Crystal & Symmetry & Theory & Remark & Result \\
\hline
B2 ScAg & - & vdW-DF-C09 & - & volume of the conventional unit cell 38.40 Å³; number of formula units Z 1 \\
V$_{5}$Ir$_{4}$Pt & P4/mmm, no. 123 & DFT (r2SCAN) & - & volume of the conventional unit cell (10 atoms) 137.6 Å³; volume per atom 13.76 Å³ \\
Sn$_{2}$Ge$_{2}$Si$_{3}$ & R3m, no. 160 & DFT (r2SCAN) & - & unit cell volume (hexagonal axes, Z = 6) 1042 Å³ \\
MgSnO$_{3}$ & P2$_{1}$/m, no. 11 & MACE-MPA-0 (machine-learned potential) & - & volume of the conventional unit cell 135.6 Å³; number of atoms in the cell 10 \\
rock salt SrO & - & DFT (PBE) & - & conventional cell volume 141.3 Å³; number of formula units Z 4 \\
VAg$_{3}$ & I4/mmm, no. 139 & DFT (PBEsol) & not the ground state & cell volume V 130.2 Å³; number of atoms in the cell 8 \\
Cs$_{2}$ZnGe$_{3}$Te$_{8}$ & P2$_{1}$2$_{1}$2$_{1}$, no. 19 & vdW-DF2 & - & volume of the unit cell (Z = 4) 2322 Å³ \\
As$_{2}$Te$_{2}$Se & Immm, no. 71 & DFT (r2SCAN) & - & conventional cell volume (10 atoms) 266.0 Å³ \\
Ba$_{2}$SbAsO$_{6}$ & Fm-3m, no. 225 & r2SCAN+rVV10 & - & unit cell volume 555.7 Å³; number of formula units Z 4 \\
SrCrO$_{4}$ & Cmcm, no. 63 & DFT (r2SCAN) & - & conventional cell volume (24 atoms) 372.2 Å³ \\
AlCl5 & Cm & r2SCAN+rVV10 & - & volume of the conventional unit cell 326.4 Å³; number of atoms in the cell 12 \\
Tl$_{2}$MnBr$_{6}$ & Fm-3m, no. 225 & DFT (PBEsol) & - & volume of the conventional unit cell (36 atoms) 1009 Å³; volume per atom 28.03 Å³ \\
CdMgSn$_{2}$O$_{6}$ & R3, no. 146 & DFT (PBE) & - & unit cell volume (hexagonal axes) 376.6 Å³; number of formula units Z 3 \\
LaNbO$_{4}$ & Cmc2$_{1}$, no. 36 & DFT (r2SCAN) & - & cell volume V (Z = 4) 328.3 Å³ \\
Mg$_{3}$HfZr$_{2}$Ir$_{3}$In$_{3}$ & Imm2, no. 44 & MACE-MPA-0+D3(BJ) (machine-learned potential) & - & unit cell volume (Z = 2) 420.9 Å³; volume per atom 17.54 Å³ \\
InGa$_{2}$SbAs$_{2}$ & P3m1, no. 156 & DFT (PBE) & - & cell volume 166.9 Å³; number of formula units Z 1 \\
dolomite CaMgC2O6 & R-3 & DFT (PBEsol) & - & unit cell volume (hexagonal axes) 318.7 Å³; number of atoms in the cell 30; volume per atom 10.62 Å³ \\
VGe$_{2}$ & I4/mmm, no. 139 & DFT (PBEsol) & - & volume of the unit cell 85.70 Å³; number of formula units Z 2 \\
β-LiAsSe$_{2}$ & - & r2SCAN+D4 & - & unit-cell volume (16 atoms) 353.6 Å³ \\
Sc$_{2}$BiTe & P6$_{3}$/mmc, no. 194 & DFT (r2SCAN) & - & unit cell volume (Z = 2) 211.4 Å³; volume per atom 26.42 Å³ \\
Nb$_{4}$AlC$_{3}$ MAX phase & - & DFT (PBE) & - & unit cell volume 208.7 Å³; number of formula units Z 2; volume per atom 13.05 Å³ \\
Sr$_{3}$Pd$_{3}$Ga$_{2}$ & Pnma, no. 62 & DFT (r2SCAN) & - & unit cell volume 783.0 Å³; number of formula units Z 4; volume per atom 24.47 Å³ \\
TiW$_{3}$C$_{2}$ & P6$_{3}$/mmc, no. 194 & SevenNet-0 (machine-learned potential) & - & unit cell volume 153.3 Å³; number of formula units Z 2; volume per atom 12.78 Å³ \\
Ti$_{3}$GeSi$_{5}$ & I4mm, no. 107 & DFT (PBEsol) & - & volume of the unit cell (Z = 2) 256.6 Å³; volume per atom 14.25 Å³ \\
TaVCo$_{6}$ & Cmmm, no. 65 & SevenNet-0 (machine-learned potential) & - & unit-cell volume 184.3 Å³; number of formula units Z 2 \\
SrNb15N20 & Cm & DFT (r2SCAN) & - & cell volume 843.1 Å³; number of atoms in the cell 72 \\
Zr4AuC3 & P63/mmc & DFT (r2SCAN) & - & unit cell volume (16 atoms) 240.8 Å³ \\
TlFeCrF6 & I-4m2 & PBE+U & - & cell volume V 274.0 Å³; number of formula units Z 2 \\
Ca8As5Br & I-4 & DFT (r2SCAN) & - & volume of the unit cell 721.8 Å³; number of formula units Z 2; volume per atom 25.78 Å³ \\
tetragonal BaC$_{2}$ & - & rev-vdW-DF2 & - & conventional cell volume (Z = 2) 135.8 Å³ \\
ilmenite NaSbO3 & R-3 & PET-OMAD-S (machine-learned potential) & - & unit-cell volume (hexagonal axes) 397.5 Å³; number of atoms in the cell 30; volume per atom 13.25 Å³ \\
Ta2MoZnGa & Cmmm & r2SCAN+rVV10 & - & volume of the unit cell (Z = 4) 314.0 Å³ \\